Calculated properties

[PET-OMAD-S (machine-learned potential)] BaSr2TiMoO8 (space group R3m): conventional cell volume (hexagonal axes) = 602.3 Å³, number of formula units Z = 3
[r2SCAN] Ca₃Ti₂O₇ (space group Cmc2₁): conventional cell volume (Z = 4) = 571.2 Å³
[r2SCAN] LiCaClF2 (space group P4/nmm): conventional cell volume (Z = 2) = 157.4 Å³
[rev-vdW-DF2] PoBiBr (space group P3m1): conventional cell volume = 107.3 Å³, number of formula units Z = 1